With r2SCAN+rVV10 with HSE06 band edges, we obtain for Cuᵢ in monoclinic I₂O₆S (C2/c) (remark: further charges may be stable) a zero phonon line (hole capture at charge +1) of 1.57 eV, a relaxation energy (hole capture at charge +1) of 0.67 eV, a mean phonon energy (hole capture at charge +1) of 46 meV, a lower bound on the Huang Rhys factor (hole capture at charge +1) of 14.6, a classical barrier to nonradiative capture (hole capture at charge +1) of 0.31 eV and an emission peak if radiative (hole capture at charge +1) of 0.90 eV.

Calculations on V_Mg in monoclinic ordered Mg₀.₅Zn₀.₅Se (Cm) (Wyckoff position 2a (0, 0, 0)) with r2SCAN+rVV10 with HSE06 band edges yield a zero phonon line (electron capture at charge -1) of 1.39 eV, a relaxation energy (electron capture at charge -1) of 0.44 eV, a mean phonon energy (electron capture at charge -1) of 22 meV, a lower bound on the Huang Rhys factor (electron capture at charge -1) of 19.9, a classical barrier to nonradiative capture (electron capture at charge -1) of 0.51 eV and an emission peak if radiative (electron capture at charge -1) of 0.95 eV.

With r2SCAN with HSE06 band edges, we obtain for F_O in hexagonal perovskite Ba₅O₁₅Ta₄ (6i site at (0.16, 0.84, 0.39)) (remark: further charges may be stable) a zero phonon line (hole capture at charge 0) of 4.14 eV, a relaxation energy (hole capture at charge 0) of 0.64 eV, a mean phonon energy (hole capture at charge 0) of 81 meV, a lower bound on the Huang Rhys factor (hole capture at charge 0) of 7.9, a classical barrier to nonradiative capture (hole capture at charge 0) of 4.80 eV and an emission peak if radiative (hole capture at charge 0) of 3.50 eV.

Calculations on Li_Ca in monoclinic CaF₅In (C2/c) with r2SCAN with HSE06 band edges (remark: further charges may be stable) yield a zero phonon line (electron capture at charge 0) of 4.38 eV, a relaxation energy (electron capture at charge 0) of 2.22 eV, a mean phonon energy (electron capture at charge 0) of 34 meV, a lower bound on the Huang Rhys factor (electron capture at charge 0) of 66.1, a classical barrier to nonradiative capture (electron capture at charge 0) of 0.52 eV and an emission peak if radiative (electron capture at charge 0) of 2.16 eV.

With r2SCAN with HSE06 band edges, we obtain for Cr_Mg in monoclinic Ca₂Li₄MgN₆Si₂ (C2/m) (remark: further charges may be stable) a zero phonon line (electron capture at charge +1) of 3.12 eV, a relaxation energy (electron capture at charge +1) of 1.15 eV, a mean phonon energy (electron capture at charge +1) of 55 meV, a lower bound on the Huang Rhys factor (electron capture at charge +1) of 20.8, a classical barrier to nonradiative capture (electron capture at charge +1) of 0.84 eV and an emission peak if radiative (electron capture at charge +1) of 1.97 eV.

Calculations on Co_Cu in tetragonal AlCu₂InSe₄ (I4̄2m) with r2SCAN with HSE06 band edges (remark: further charges may be stable) yield a zero phonon line (hole capture at charge 0) of 0.95 eV, a relaxation energy (hole capture at charge 0) of 0.17 eV, a mean phonon energy (hole capture at charge 0) of 22 meV, a lower bound on the Huang Rhys factor (hole capture at charge 0) of 7.4, a classical barrier to nonradiative capture (hole capture at charge 0) of 0.93 eV and an emission peak if radiative (hole capture at charge 0) of 0.79 eV.

With r2SCAN+rVV10 with HSE06 band edges, we obtain for O on As's site in CaAl2Si2-type BaMg2As2 (P-3m1) a zero phonon line (hole capture at charge 0) of 1.44 eV, a relaxation energy (hole capture at charge 0) of 0.29 eV, a mean phonon energy (hole capture at charge 0) of 37 meV, a lower bound on the Huang Rhys factor (hole capture at charge 0) of 7.9, a classical barrier to nonradiative capture (hole capture at charge 0) of 1.12 eV and an emission peak if radiative (hole capture at charge 0) of 1.15 eV.

With r2SCAN with HSE06 band edges, we obtain for V_Lu in orthorhombic LuMoNa₂O₈P (Ibca) (remark: further charges may be stable) a zero phonon line (electron capture at charge -2) of 2.68 eV, a relaxation energy (electron capture at charge -2) of 1.18 eV, a mean phonon energy (electron capture at charge -2) of 82 meV, a lower bound on the Huang Rhys factor (electron capture at charge -2) of 14.5, a classical barrier to nonradiative capture (electron capture at charge -2) of 0.47 eV and an emission peak if radiative (electron capture at charge -2) of 1.50 eV.

Calculations on F_Se in hexagonal CuGeLa₃Se₇ (P6₃) (6c lattice site at (0.1, 0.58, 0.26) in reduced coordinates) with r2SCAN+rVV10 with HSE06 band edges yield a zero phonon line (hole capture at charge 0) of 1.41 eV and a classical barrier to nonradiative capture (hole capture at charge 0) of 0.00 eV.

With r2SCAN with HSE06 band edges, we obtain for Inᵢ in monoclinic CaF₈In₂ (C2/m) (remark: further charges may be stable) a zero phonon line (hole capture at charge +1) of 4.41 eV, a relaxation energy (hole capture at charge +1) of 1.71 eV, a mean phonon energy (hole capture at charge +1) of 38 meV, a lower bound on the Huang Rhys factor (hole capture at charge +1) of 44.9, a classical barrier to nonradiative capture (hole capture at charge +1) of 1.07 eV and an emission peak if radiative (hole capture at charge +1) of 2.70 eV.

Calculations on S_O in monoclinic O₉Se₂V₂ (P2₁/c) (atomic position 4e: 0.06, 0.54, 0.84) with r2SCAN+rVV10 with HSE06 band edges (remark: further charges may be stable) yield a zero phonon line (electron capture at charge +1) of 2.07 eV, a relaxation energy (electron capture at charge +1) of 0.74 eV, a mean phonon energy (electron capture at charge +1) of 54 meV, a lower bound on the Huang Rhys factor (electron capture at charge +1) of 13.7, a classical barrier to nonradiative capture (electron capture at charge +1) of 0.60 eV and an emission peak if radiative (electron capture at charge +1) of 1.33 eV.

With r2SCAN+rVV10 with HSE06 band edges, we obtain for Teᵢ in trigonal ordered MgTe₀.₅S₀.₅ (P3m1) a zero phonon line (hole capture at charge -1) of 1.52 eV and a classical barrier to nonradiative capture (hole capture at charge -1) of 0.01 eV.

Calculations on Se vacancy in WMoTe2Se2 (P-6m2) with r2SCAN+rVV10 with HSE06 band edges (remark: further charges may be stable) yield a zero phonon line (hole capture at charge -1) of 0.85 eV, a relaxation energy (hole capture at charge -1) of 0.12 eV, a mean phonon energy (hole capture at charge -1) of 15 meV, a lower bound on the Huang Rhys factor (hole capture at charge -1) of 8.1, a classical barrier to nonradiative capture (hole capture at charge -1) of 1.08 eV and an emission peak if radiative (hole capture at charge -1) of 0.73 eV.

With r2SCAN+rVV10 with HSE06 band edges, we obtain for Sb_Ge in monoclinic Ag₂CdGeSeTe₃ (Cm) a zero phonon line (hole capture at charge 0) of 0.39 eV, a relaxation energy (hole capture at charge 0) of 0.18 eV, a mean phonon energy (hole capture at charge 0) of 15 meV, a lower bound on the Huang Rhys factor (hole capture at charge 0) of 11.5 and a classical barrier to nonradiative capture (hole capture at charge 0) of 0.06 eV.

Calculations on O_As in cubic ordered GaSb₀.₂₅As₀.₇₅ (P4̄3m) with r2SCAN+rVV10 with HSE06 band edges yield a zero phonon line (hole capture at charge 0) of 0.56 eV, a relaxation energy (hole capture at charge 0) of 0.65 eV, a mean phonon energy (hole capture at charge 0) of 17 meV, a lower bound on the Huang Rhys factor (hole capture at charge 0) of 38.0 and a classical barrier to nonradiative capture (hole capture at charge 0) of 0.00 eV.

Calculations on Cr on Al's site in YAG (Y3Al5O12) (Ia-3d) (site 16a at 0 0 0) with r2SCAN with HSE06 band edges yield a zero phonon line (electron capture at charge +1) of 4.21 eV, a relaxation energy (electron capture at charge +1) of 0.98 eV, a mean phonon energy (electron capture at charge +1) of 86 meV, a lower bound on the Huang Rhys factor (electron capture at charge +1) of 11.4, a classical barrier to nonradiative capture (electron capture at charge +1) of 2.65 eV and an emission peak if radiative (electron capture at charge +1) of 3.22 eV.

With r2SCAN with HSE06 band edges, we obtain for interstitial O in ilmenite-type LiNbO3 (R-3) a zero phonon line (hole capture at charge -2) of 3.34 eV, a relaxation energy (hole capture at charge -2) of 1.41 eV, a mean phonon energy (hole capture at charge -2) of 54 meV, a lower bound on the Huang Rhys factor (hole capture at charge -2) of 26.3, a classical barrier to nonradiative capture (hole capture at charge -2) of 0.66 eV and an emission peak if radiative (hole capture at charge -2) of 1.93 eV.

Calculations on Geᵢ in monoclinic Ge₂N₆Sr₅ (C2/c) with r2SCAN with HSE06 band edges (remark: further charges may be stable) yield a zero phonon line (electron capture at charge +4) of 1.64 eV and a relaxation energy (electron capture at charge +4) of 1.51 eV.

Calculations on K_Ba in 9R-BaO₃Si (6c lattice site at (0, 0, 0.21) in reduced coordinates) with r2SCAN with HSE06 band edges (remark: further charges may be stable) yield a zero phonon line (electron capture at charge 0) of 4.40 eV, a relaxation energy (electron capture at charge 0) of 1.36 eV, a mean phonon energy (electron capture at charge 0) of 80 meV, a lower bound on the Huang Rhys factor (electron capture at charge 0) of 17.0, a classical barrier to nonradiative capture (electron capture at charge 0) of 1.70 eV and an emission peak if radiative (electron capture at charge 0) of 3.04 eV.

With r2SCAN with HSE06 band edges, we obtain for a substitutional vanadium impurity at the Li site in triclinic Cs₃LiO₁₆Ti₇ (P1) (remark: further charges may be stable) a zero phonon line (electron capture at charge +4) of 2.44 eV, a relaxation energy (electron capture at charge +4) of 0.93 eV, a mean phonon energy (electron capture at charge +4) of 73 meV, a lower bound on the Huang Rhys factor (electron capture at charge +4) of 12.7 and an emission peak if radiative (electron capture at charge +4) of 1.51 eV.

With r2SCAN with HSE06 band edges, we obtain for V_O in triclinic O₁₂Sc₂Se₄Sr (P1̄) (2i site at (0.15, 0.65, 0.9)) (remark: further charges may be stable) a zero phonon line (electron capture at charge +1) of 3.14 eV, a relaxation energy (electron capture at charge +1) of 0.97 eV, a mean phonon energy (electron capture at charge +1) of 77 meV, a lower bound on the Huang Rhys factor (electron capture at charge +1) of 12.7, a classical barrier to nonradiative capture (electron capture at charge +1) of 1.20 eV and an emission peak if radiative (electron capture at charge +1) of 2.17 eV.

With r2SCAN+rVV10 with HSE06 band edges, we obtain for Se_As in orthorhombic As₂Se₃ (Pnma) (4c lattice site at (0.37, 0.25, 0.96) in reduced coordinates) (remark: The perfect crystal gains by a distortion that a defect or a carrier set off in another calculation, so it is probably unstable at 0 K, and these numbers are for the undistorted form) a zero phonon line (electron capture at charge 0) of 0.74 eV, a relaxation energy (electron capture at charge 0) of 0.50 eV, a mean phonon energy (electron capture at charge 0) of 18 meV, a lower bound on the Huang Rhys factor (electron capture at charge 0) of 28.2 and a classical barrier to nonradiative capture (electron capture at charge 0) of 0.03 eV.

Calculations on V_S in β-GaS (P6₃/mmc) with r2SCAN+rVV10 with HSE06 band edges yield a zero phonon line (hole capture at charge -1) of 1.64 eV, a relaxation energy (hole capture at charge -1) of 0.43 eV, a mean phonon energy (hole capture at charge -1) of 24 meV, a lower bound on the Huang Rhys factor (hole capture at charge -1) of 18.0, a classical barrier to nonradiative capture (hole capture at charge -1) of 0.87 eV and an emission peak if radiative (hole capture at charge -1) of 1.22 eV.

With r2SCAN with HSE06 band edges, we obtain for Si_As in monoclinic AsCaFMgO₄ (C2/c) (remark: further charges may be stable) a zero phonon line (electron capture at charge 0) of 4.76 eV, a relaxation energy (electron capture at charge 0) of 1.39 eV, a mean phonon energy (electron capture at charge 0) of 62 meV, a lower bound on the Huang Rhys factor (electron capture at charge 0) of 22.4, a classical barrier to nonradiative capture (electron capture at charge 0) of 2.04 eV and an emission peak if radiative (electron capture at charge 0) of 3.37 eV.

With HSE06, we obtain for interstitial Ti in tetragonal PbTiO3 (P4mm) a zero phonon line (electron capture at charge +4) of 1.57 eV, a relaxation energy (electron capture at charge +4) of 1.08 eV, a mean phonon energy (electron capture at charge +4) of 38 meV and a classical barrier to nonradiative capture (electron capture at charge +4) of 0.06 eV.

Calculations on S_Zn in cubic ordered Mg₀.₇₅Zn₀.₂₅S (P4̄3m) with r2SCAN with HSE06 band edges yield a zero phonon line (hole capture at charge -1) of 2.34 eV, a relaxation energy (hole capture at charge -1) of 1.01 eV, a mean phonon energy (hole capture at charge -1) of 21 meV, a lower bound on the Huang Rhys factor (hole capture at charge -1) of 48.0, a classical barrier to nonradiative capture (hole capture at charge -1) of 0.44 eV and an emission peak if radiative (hole capture at charge -1) of 1.33 eV.

Calculations on V_Zn in tetragonal AlCuSe₄Zn₂ (I4̄2m) with r2SCAN with HSE06 band edges (remark: further charges may be stable) yield a zero phonon line (electron capture at charge -1) of 1.37 eV.

With r2SCAN with HSE06 band edges, we obtain for Eu_Pr in tetragonal NaO₂Pr (I4₁/amd) a zero phonon line (hole capture at charge -1) of 3.58 eV, a mean phonon energy (hole capture at charge -1) of 53 meV and an emission peak if radiative (hole capture at charge -1) of 2.56 eV.

Calculations on Sn_As in orthorhombic As₂Si (4h site at (0.1, 0.61, 0.5)) with r2SCAN+rVV10 with HSE06 band edges yield a zero phonon line (electron capture at charge 0) of 0.96 eV, a relaxation energy (electron capture at charge 0) of 0.18 eV, a mean phonon energy (electron capture at charge 0) of 19 meV, a lower bound on the Huang Rhys factor (electron capture at charge 0) of 9.2, a classical barrier to nonradiative capture (electron capture at charge 0) of 0.87 eV and an emission peak if radiative (electron capture at charge 0) of 0.79 eV.

Calculations on Zr_W in orthorhombic O₁₂P₂WZr₂ (Pbcn) with r2SCAN with HSE06 band edges yield a zero phonon line (electron capture at charge -1) of 3.18 eV, a relaxation energy (electron capture at charge -1) of 1.44 eV, a mean phonon energy (electron capture at charge -1) of 64 meV, a lower bound on the Huang Rhys factor (electron capture at charge -1) of 22.5, a classical barrier to nonradiative capture (electron capture at charge -1) of 0.53 eV and an emission peak if radiative (electron capture at charge -1) of 1.75 eV.

With r2SCAN with HSE06 band edges, we obtain for Cl_O in zircon-type O₄PTb a zero phonon line (hole capture at charge -1) of 4.12 eV, a relaxation energy (hole capture at charge -1) of 1.84 eV, a mean phonon energy (hole capture at charge -1) of 73 meV, a lower bound on the Huang Rhys factor (hole capture at charge -1) of 25.3, a classical barrier to nonradiative capture (hole capture at charge -1) of 0.71 eV and an emission peak if radiative (hole capture at charge -1) of 2.29 eV.

With r2SCAN+rVV10 with HSE06 band edges, we obtain for Asᵢ in monoclinic As₂BK₃ (C2/c) (remark: further charges may be stable) a zero phonon line (electron capture at charge 0) of 0.68 eV, a relaxation energy (electron capture at charge 0) of 0.37 eV, a mean phonon energy (electron capture at charge 0) of 32 meV, a lower bound on the Huang Rhys factor (electron capture at charge 0) of 11.3 and a classical barrier to nonradiative capture (electron capture at charge 0) of 0.06 eV.